{"compound": "Bi2GeS5", "space_group": "Pbca, orthorhombic", "method": "r²SCAN+rVV10", "V/N [Å³ per atom]": 24.3}
{"compound": "Rb2SCl4Br2", "space_group": "I4/mmm, tetragonal", "method": "DFT-PBEsol", "V/N [Å³ per atom]": 27.9}
{"compound": "Nb3Bi", "space_group": "Pm-3n, cubic", "method": "DFT-r2SCAN", "V/N [Å³ per atom]": 19.2}
{"compound": "Rh3Te8", "space_group": "R-3", "method": "r²SCAN+rVV10", "V/N [Å³ per atom]": 24.5}